[r²SCAN+rVV10] beta-tellurium monoiodide, at 300 K: phonon frequency below which 50% of the heat is carried for a grain size of 100 nm = 37 cm^-1, phonon frequency below which 90% of the heat is carried for a grain size of 100 nm = 128 cm^-1
[r²SCAN+U] CuMn2(PO4)2 (space group P-1), at 600 K: phonon frequency below which 50% of the heat is carried for a grain size of 100 nm = 73 cm^-1, phonon frequency below which 90% of the heat is carried for a grain size of 100 nm = 200 cm^-1
[r2SCAN] lead aluminate (space group Ama2, no. 40), at 600 K: phonon frequency below which 50% of the heat is carried for a grain size of 100 nm = 201 cm^-1, phonon frequency below which 90% of the heat is carried for a grain size of 100 nm = 604 cm^-1
[r²SCAN+rVV10] Ca2GaSbSe5 (space group Cmc21), at 300 K: phonon frequency below which 50% of the heat is carried for a grain size of 100 nm = 46 cm^-1, phonon frequency below which 90% of the heat is carried for a grain size of 100 nm = 144 cm^-1